Computed values

## SnGe4Te4Se [No. 160]
r²SCAN+rVV10 results
gap slope with pressure: -38.1 meV/GPa
calculated gap slope with log volume: 1.30 eV
calculated least direct gap slope with log volume: 3.26 eV
hydrostatic bulk modulus: 34.1 GPa

## Ho3ReO7 [C2221]
DFT-HSE06 results
remark: 4f levels left out
calculated least direct gap: 1.88 eV

## LiVFeSi [No. 216]
DFT-r2SCAN results
volume: 10.9 Å³ per atom

## Li13Si4 [Pbam]
DFT-r2SCAN results
nearest neighbours (Si–Si): 2.37 Å
nearest neighbours (Li–Si): 2.50 Å
nearest neighbours (Li–Li): 2.52 Å

## Y7As3Se6 [No. 12]
DFT-HSE06 results
calculated least direct gap: 1.05 eV
calculated band gap with spin-orbit coupling: 0.39 eV

## vertical BN/MoSe2 heterostructure of monolayers
HSE06 with r²SCAN's spin-orbit shift results
calculated lower sheet's gap: 1.79 eV
calculated upper sheet's gap: 5.65 eV

## Ti3NiPt2Ga2Al [No. 38]
DFT-r2SCAN results
electrons per atom (filled shells, Ti 3d): 2.8
band centre from the Fermi level (filled shells, Ti 3d): -2.33 eV
electrons per atom (filled shells, Ni 3d): 8.9
band centre from the Fermi level (filled shells, Ni 3d): -2.52 eV
electrons per atom (filled shells, Pt 5d): 8.9
band centre from the Fermi level (filled shells, Pt 5d): -4.43 eV

## LiPaSnS4 [No. 74]
r²SCAN+rVV10 results
electron mass (along b): 3.4 m_e
electron mass (along a): 8.5 m_e

## Pb2HIO6 [P1]
DFT-r2SCAN results
distance to the next valence band: 0.20 eV

## Sr3LaCo2Ta2O12 [No. 6]
r²SCAN+U shifted to the HSE06 gap results
calculated onset above band gap: 0.41 eV
onset of direct absorption at 10 per μm: 3.39 eV
direct absorption at 589 nm: 0.052 per μm
efficiency of an ideal solar cell 0.5 μm thick by direct absorption: 12.7 %

## CaPt2Sn2 [No. 11]
DFT-r2SCAN results
absorption of a small sphere in water (400 to 700 nm): 27 μm²/μm³
absorption of a small sphere in water (700 to 1350 nm): 4.3 μm²/μm³

## W3MoS3Se5 [No. 156], +1% equibiaxial strain in (0001)
HSE06+D3(BJ) results
calculated smallest direct gap: 1.198 eV

## BiSbTe3 [R3m]
HSE03 results
calculated band gap: 0.46 eV

## BaCuAgSnGe [No. 5], lattice fixed to that of BaAuAgSnGe
HSEsol results
calculated band gap: 0.00 eV

## In0.5625Al0.0625Ga0.375P/Al0.8125Ga0.1875As on Al0.125Ga0.875As(001)
HSE06 + spin-orbit coupling results
electron barrier from the first layer into the second: 0.094 eV
hole barrier from the first layer into the second: -0.035 eV
calculated first layer's gap: 1.911 eV
calculated second layer's gap: 1.970 eV

## TiCoB3 (111) [No. 63], NM calculation
DFT-r2SCAN results
surface energy: 2.99 J/m²

## Ru2O5 [No. 15]
DFT-r2SCAN results
log moment slope with log volume: 0.90
hydrostatic bulk modulus: 170 GPa

## BaNiRhSn2 [No. 119]
DFT-r2SCAN results
electrons per atom (filled shells, Sn 5s): 1.6
band centre from the Fermi level (filled shells, Sn 5s): -7.62 eV
electrons per atom (filled shells, Sn 5p): 3.0
band centre from the Fermi level (filled shells, Sn 5p): -2.70 eV

## silver tetrachloroaurate [No. 15], -1% equibiaxial strain in (001)
rVV10 results
lowest optical phonon at the zone centre (negative if imaginary): 28.91 cm⁻¹

## BaZnOTe [P63mc], electrons
HSE06 + spin-orbit coupling results
Seebeck coefficient at 900 K (doping 1e+18 per cm³): -584 μV/K
Seebeck coefficient at 900 K (doping 1e+19 per cm³): -392 μV/K
Seebeck coefficient at 900 K (doping 1e+20 per cm³): -230 μV/K
Seebeck coefficient at 900 K (doping 1e+21 per cm³): -95 μV/K

## Pt2SSe [No. 115], [110] axis strained uniaxially by -3%
DFT-HSE06 results
volume: 19.9 Å³ per atom

## MnFe6Al5 [No. 65]
DFT-PBEsol results
volume: 11.3 Å³ per atom

## Cs2CeCl6 [P-3m1], holes
r²SCAN + spin-orbit coupling results
Seebeck coefficient at 300 K (doping 1e+18 per cm³): 740 μV/K
Seebeck coefficient at 300 K (doping 1e+19 per cm³): 541 μV/K
Seebeck coefficient at 300 K (doping 1e+20 per cm³): 344 μV/K
Seebeck coefficient at 300 K (doping 1e+21 per cm³): 154 μV/K

## InAl2N3 [No. 9]
DFT-r2SCAN results
isochoric specific heat at 298 K: 0.469 J/(g K)